Simulation summary

r2SCAN meta-GGA gives Lu3AuC [Pm-3m, #221] a unit cell volume (5 atoms) of 103.1 Å³ and a volume per atom of 20.62 Å³. r2SCAN meta-GGA gives Ti4WCo3 [P4/mmm] a unit cell volume (8 atoms) of 109.4 Å³. vdW-DF2 predicts that tetragonal Na3SbS4 [P-421c] has a unit cell volume of 400.5 Å³ and a number of atoms in the cell of 16. r2SCAN+rVV10 predicts that Sr2LaInS4 [P4/mmm, #123] has a unit cell volume of 210.2 Å³ and a number of formula units Z of 1.